Computed values

rev-vdW-DF2 predicts that monoclinic Sm₂Mn₃Sb₄S₁₂ (C2/m) (remark: 4f levels left out) has a calculated electronic band gap of 0.71 eV. Measurements on it find an optical gap of 1.5 eV.

r²SCAN predicts that monoclinic Zr₂₄Au₁₀C₁₂PS (P2₁/m) has a calculated electronic band gap of 0.00 eV.

r2SCAN+rVV10 predicts that orthorhombic TaVO₅ (P2₁2₁2₁) has a calculated electronic band gap of 2.73 eV.

HSE predicts that La2Al3Ga (Pmm2) has a calculated electronic band gap of 0.00 eV.

PBEsol+DMFT predicts that rhombohedral SrCrF₆ (R-3) has a calculated electronic band gap of 0.72 eV.

GW (G0W0 from r2SCAN) gives cotunnite (PbCl₂) a calculated electronic band gap of 5.32 eV. When it is measured, the band gap is 4.88 eV (orthorhombic, 298 K).

HISS predicts that Ta3RhPt2 (P4/mmm) has a calculated electronic band gap of 0.00 eV.

HSE predicts that GaMoO4 (I41md) has a calculated electronic band gap of 2.33 eV.

HSEsol predicts that tetragonal HgZnSi₂As₄ (I-4) has a calculated electronic band gap of 1.54 eV.

HSE gives rhombohedral SrNi(SeO₄)₂ (R-3) a calculated electronic band gap of 5.06 eV.

LDA gives Mo4S3SeTe4 (P3m1) a calculated electronic band gap of 0.00 eV.

LDA gives cubic antiperovskite Ca₃SnO (+2.25% equibiaxial strain in (110), other strain components zero) a calculated electronic band gap of 0.00 eV.